We ran r²SCAN + spin-orbit coupling on GaNiPdPt (F-43m, cubic) and found that its orbital moments (spins along [1 −1 1], Pd) is 0.011 μB, its orbital moments (spins along [1 −1 1], Pt) is 0.027 μB, its orbital moments (spins along [110], Pd) is 0.000 μB and its orbital moments (spins along [110], Pt) is 0.012 μB.